Calculated properties

Ta4Pt5Sn5 in I-4
functional: r²SCAN
energy of formation: -0.57 eV/atom

α-Cs2MoO4 in Pnma
functional: r²SCAN
energy of formation: -2.29 eV/atom
expt.: formation enthalpy = -1514.6 kJ/mol (rhombic, 298 K)

Dy2UC3 in C2/m
functional: r²SCAN
energy of formation: -0.47 eV/atom

triclinic C10H9NO4 in P-1
functional: r2SCAN+rVV10
energy of formation: -0.23 eV/atom

orthorhombic AlGa2BP4 in Amm2
functional: r²SCAN
energy of formation: -0.39 eV/atom

hexagonal yttrium iridium indium silicide (Y3IrIn3Si2) in P-62m
functional: r²SCAN
energy of formation: -0.77 eV/atom

monoclinic BiSbTe3 in P2/m
functional: r2SCAN+rVV10
energy of formation: -0.20 eV/atom

monoclinic ZrTl2Cl4IBr in Cm
functional: PBEsol
energy of formation: -1.41 eV/atom

cubic Cu6GeWS8 in F-43m
functional: r²SCAN
energy of formation: -0.48 eV/atom

orthorhombic titanium aluminum gallium nitride (Ti6AlGaN2) in Amm2
functional: LDA
remark: doubtful: it includes the strain energy of another functional's geometry
energy of formation: -1.32 eV/atom

orthorhombic intermetallic Y2PdPtAl4 in Amm2
functional: r²SCAN
energy of formation: -0.96 eV/atom

tetragonal Ca8AsP5 in I-4
functional: r²SCAN
energy of formation: -1.28 eV/atom

tetragonal intermetallic WCo3AlCu in I4/mmm
functional: LDA
remark: doubtful: it includes the strain energy of another functional's geometry
energy of formation: -0.16 eV/atom

TiTa2W5 in Pm
functional: r²SCAN
energy of formation: -0.05 eV/atom

Sc5Ag4Al in P4/mmm
functional: r2SCAN+D3(BJ)
energy of formation: -0.33 eV/atom

rhombohedral mercury zinc sulfide (HgZn4S5) in R3m
functional: r2SCAN+rVV10
energy of formation: -0.80 eV/atom

orthorhombic potassium cerium copper telluride (KCeCuTe3) in Cmcm
functional: r2SCAN+rVV10
energy of formation: -1.12 eV/atom

HfZr2Sn4Sb2 in C2
functional: r²SCAN
energy of formation: -0.43 eV/atom

tetragonal neptunium telluride (Np2Te5) in P4_2/nmc
functional: PBEsol
energy of formation: -0.44 eV/atom

pyrite-type MnSe2 in Pa-3
functional: r2SCAN+rVV10
energy of formation: -0.64 eV/atom
expt.: formation enthalpy = -0.62359 eV/atom (298 K)

trigonal hafnium tungsten sulfide (HfW2S6) in P-31m
functional: LDA
remark: doubtful: it includes the strain energy of another functional's geometry
energy of formation: -0.99 eV/atom

CuAg4Au5 in P4/mmm
functional: r²SCAN
energy of formation: -0.07 eV/atom

monoclinic intermetallic CoPt3 in C2/m
functional: r²SCAN
energy of formation: -0.09 eV/atom

rhombohedral intermetallic Sc4MnPd2Zn in R-3m
functional: r²SCAN
energy of formation: -0.46 eV/atom